crystal & space group & functional & remark & total spin moment per formula unit [μB] \\
\hline
MgPd₆Ga & Cmmm, no. 65 & DFT-r2SCAN & - & 0.00 \\
VInPF₆ & P3, no. 143 & N12-SX & another spin order may be lower & 3.00 \\